Simulation summary

Q: What does r²SCAN+U give for Li2Co5O8 [C2/m, monoclinic]?
A: The unit-cell volume is 266.1 Å³ and the number of atoms in the cell is 30.

Q: What does DFT-HSE06 give for Mn12Si3Ge [Pm-3m, cubic] (remark: doubtful: the run may have ended in a false, metastable or unconverged electronic or spin state)?
A: The cell volume is 176.0 Å³, the number of formula units Z is 1 and the volume per atom is 11.00 Å³.

Q: What does DFT-HSE06 give for Tm2Ti2O7 [Fd-3m, cubic]?
A: The cell volume V (Z = 8) is 994.4 Å³.

Q: What does DFT-r2SCAN give for AuTiS2 [R-3m, rhombohedral]?
A: The conventional cell volume (hexagonal axes) is 226.3 Å³ and the number of atoms in the cell is 12.